r2SCAN + spin-orbit coupling predicts that tetragonal SrPbF4 in P4/mmm has a r²SCAN bandgap including SOC of 4.38 eV.
r2SCAN+rVV10 predicts that monoclinic RbSbP2S6 in P21 has a distance between the nearest phosphorus and sulfur atoms of 1.96 angstrom, a distance between the nearest antimony and sulfur atoms of 2.55 angstrom and a distance between the nearest rubidium and sulfur atoms of 3.30 angstrom.
SCAN+rVV10 predicts that TaS2H in R3m has a theoretical Eg (direct) of 2.483 eV.
r2SCAN+rVV10 gives monoclinic CH3O3PSn in P21/c a mean phonon frequency ⟨ω⟩ for Sn atoms of 123 1/cm, a mean phonon frequency ⟨ω⟩ for H atoms of 1585 1/cm, a mean phonon frequency ⟨ω⟩ for C atoms of 708 1/cm, a mean phonon frequency ⟨ω⟩ for P atoms of 605 1/cm and a mean phonon frequency ⟨ω⟩ for O atoms of 481 1/cm.
r2SCAN predicts that tetragonal Ag2MgSiS4 in I-4 (remark: signs depend on the cell's orientation) has an ionic contribution to the Pockels coefficient r41 of -1.16 pm/V, an ionic contribution to the Pockels coefficient r63 of -1.09 pm/V, an ionic contribution to the Pockels coefficient r51 of -0.14 pm/V and an ionic contribution to the Pockels coefficient r13 of -0.17 pm/V.
PBEsol gives Cr_Mo in trigonal Na3MoCl6 in P-31c (site fraction 1/4) a total magnetization of the cell of 12 Bohr magnetons and a largest single-site spin moment (m_max) of 2.755 Bohr magnetons.
r2SCAN gives tetragonal Zr5ZnSb2 in I4/mcm a Zr 4d partial density of states at the Fermi level per eV per Zr atom of 0.83, a Zn 3d partial density of states at the Fermi level per eV per Zn atom of 0.022, a Sb 5s partial density of states at the Fermi level per eV per Sb atom of 0.008 and a Sb 5p partial density of states at the Fermi level per eV per Sb atom of 0.071.
r2SCAN predicts that rhombohedral Ag3VS3Se in R3m (remark: without LO-TO splitting) has a highest phonon wavenumber at q = 0 (without LO–TO splitting) of 398 1/cm.
HSE06 gives monoclinic Rb3La2BiSe6 in C2/m a theoretical smallest valence-to-conduction band separation at the same k-point of 3.50 eV, a theoretical fundamental gap including spin–orbit effects of 2.73 eV and a theoretical direct gap Eg,dir with spin-orbit coupling included of 2.77 eV.
r2SCAN+rVV10 gives orthorhombic Cs2Se3(010) on a cubic Si(100) substrate a shortest interatomic distance across the interface of 2.25 angstrom and an interface dipole of -2.73 eV.
r2SCAN predicts that monoclinic PmYU2P4 in P2/m has a ΔEf of -1.61 eV atom⁻¹.
r2SCAN predicts that cubic TaRhGe in F-43m has an αe of 0.184, a stabilisation energy of the electron polaron of 6.2 meV, an electron polaron effective mass of 0.28 m_0 and an effective longitudinal optical phonon frequency of 34 meV.
HSE06 predicts that the Ta_Zr-Sr_Zr complex in monoclinic ZrO2 has a binding energy Eb for Sr_Zr′′ + Ta_Zr^• → (Sr_Zr-Ta_Zr)′ (positive if bound) of 0.52 eV and a binding energy Eb for Sr_Zr′′ + Ta_Zr^× → (Sr_Zr-Ta_Zr)′′ (positive if bound) of 0.17 eV.
r2SCAN predicts that orthorhombic YRhAs in Pnma has a ħω_p of 2.79 eV, an rms Fermi velocity ⟨v_F²⟩^(1/2) of 2.84 ×10⁵ m/s, a ρ·λ of 20.3 ×10⁻¹⁶ Ω m², a lowest Drude plasma frequency of 1.99 eV, a highest plasma frequency ωp in any direction of 3.17 eV and a ρ × λ (best axis) of 15.3 ×10⁻¹⁶ Ω m².
r2SCAN predicts that In incorporated on Ge or Si sites at the boundary between the Ge layer and the underlying Si(001) (0.84×10¹⁴ cm⁻²) has a segregation energy from bulk Si of -0.44 eV and a segregation energy from bulk Ge of 0.10 eV.
r2SCAN with HSE06 band edges predicts that O_i in orthorhombic TlAlSiO4 in Pnma (at the allowed chemical potentials that minimize its formation energy) has a formation energy at the VBM for charge state +1 of 1.82 eV, a formation energy at the VBM for charge state 0 of 2.87 eV, a formation energy at the VBM for charge state -1 of 5.31 eV and a formation energy at the VBM for charge state -2 of 7.96 eV.